NbI5 [P-1] by r²SCAN+rVV10 -> ⟨q_Bader⟩(Nb) 1.75 e, ⟨q_Bader⟩(I) -0.35 e
orthorhombic F₁₆Ga₂Sr₅ [Ccce] by r2SCAN -> ⟨q_Bader⟩(Sr) 1.74 e, ⟨q_Bader⟩(Ga) 2.20 e, ⟨q_Bader⟩(F) -0.82 e
orthorhombic Cu₄Ge₃O₁₂Si [Pmm2] by r²SCAN+U+rVV10 -> ⟨q_Bader⟩(Cu) 1.27 e, ⟨q_Bader⟩(Ge) 2.47 e, ⟨q_Bader⟩(Si) 3.31 e, ⟨q_Bader⟩(O) -1.32 e
Ba3PN [Pmc21] by r²SCAN+rVV10 -> ⟨q_Bader⟩(Ba) 1.25 e, ⟨q_Bader⟩(P) -1.91 e, ⟨q_Bader⟩(N) -1.85 e
monoclinic Pd₇Sn₃ [C2/m] by r2SCAN -> ⟨q_Bader⟩(Pd) -0.34 e, ⟨q_Bader⟩(Sn) 0.79 e
KGePo3 [P-1] by r²SCAN+rVV10 -> ⟨q_Bader⟩(K) 0.80 e, ⟨q_Bader⟩(Ge) 0.20 e, ⟨q_Bader⟩(Po) -0.33 e
cubic AlIrNiSc [F4̄3m] by r2SCAN -> ⟨q_Bader⟩(Sc) 1.57 e, ⟨q_Bader⟩(Ni) -0.71 e, ⟨q_Bader⟩(Ir) -2.64 e, ⟨q_Bader⟩(Al) 1.78 e
monoclinic Br₆Ca₃I₂Mg [C2/m] by r²SCAN+rVV10 -> ⟨q_Bader⟩(Ca) 1.55 e, ⟨q_Bader⟩(Mg) 1.72 e, ⟨q_Bader⟩(I) -0.74 e, ⟨q_Bader⟩(Br) -0.82 e
hexagonal In₃IrLa₃Sn₂ [P6̄2m] by r2SCAN -> ⟨q_Bader⟩(La) 1.39 e, ⟨q_Bader⟩(Ir) -1.60 e, ⟨q_Bader⟩(In) 0.00 e, ⟨q_Bader⟩(Sn) -1.28 e
La3YbCu2O8 [P4mm] by r²SCAN+U -> ⟨q_Bader⟩(La) 2.10 e, ⟨q_Bader⟩(Yb) 2.14 e, ⟨q_Bader⟩(Cu) 1.05 e, ⟨q_Bader⟩(O) -1.32 e
triclinic C₁₆H₁₁N₅O₇ [P1̄] by r²SCAN+rVV10 -> ⟨q_Bader⟩(C) 0.25 e, ⟨q_Bader⟩(H) 0.17 e, ⟨q_Bader⟩(O) -0.60 e, ⟨q_Bader⟩(N) -0.33 e
delafossite-type CuN₂Nb by r2SCAN -> ⟨q_Bader⟩(Cu) 0.59 e, ⟨q_Bader⟩(Nb) 2.48 e, ⟨q_Bader⟩(N) -1.53 e
monoclinic F₈Ir₂Ni [C2/m] by r²SCAN+U -> ⟨q_Bader⟩(Ni) 1.56 e, ⟨q_Bader⟩(Ir) 1.75 e, ⟨q_Bader⟩(F) -0.63 e
cubic Laves phase EuIr₂ by r2SCAN -> ⟨q_Bader⟩(Eu) 1.36 e, ⟨q_Bader⟩(Ir) -0.68 e
monoclinic CuSiZr₂ [P2₁/m] by r2SCAN -> ⟨q_Bader⟩(Zr) 1.44 e, ⟨q_Bader⟩(Cu) -1.38 e, ⟨q_Bader⟩(Si) -1.50 e
orthorhombic As₃Rb₂ [Fmmm] by r²SCAN+rVV10 -> ⟨q_Bader⟩(Rb) 0.77 e, ⟨q_Bader⟩(As) -0.51 e